NbNi5 in Cmmm by r²SCAN (remark: metallic, and in good metals electrons carry most of the heat) → bulk over shear modulus 2.42, longitudinal sound speed 6.14 km/s, transverse sound speed 3.17 km/s, mean sound speed 3.55 km/s, Debye temperature 468 K, minimum lattice thermal conductivity 1.4 W/(m K)
RbLuS2 in R-3m by r2SCAN+rVV10 → bulk over shear modulus 1.56, longitudinal sound speed 4.26 km/s, transverse sound speed 2.51 km/s, mean sound speed 2.78 km/s, Debye temperature 280 K, minimum lattice thermal conductivity 0.59 W/(m K)
tetragonal CeIr₂Sn₂ in P4/nmm, tetragonal by r²SCAN (remark: metallic, and in good metals electrons carry most of the heat) → bulk over shear modulus 3.77, longitudinal sound speed 3.95 km/s, transverse sound speed 1.75 km/s, mean sound speed 1.97 km/s, Debye temperature 211 K, minimum lattice thermal conductivity 0.53 W/(m K)
trigonal Sr₆Rh₂Pt in P-31m, trigonal by r²SCAN (remark: metallic, and in good metals electrons carry most of the heat) → bulk over shear modulus 2.57, longitudinal sound speed 3.12 km/s, transverse sound speed 1.58 km/s, mean sound speed 1.77 km/s, Debye temperature 159 K, minimum lattice thermal conductivity 0.32 W/(m K)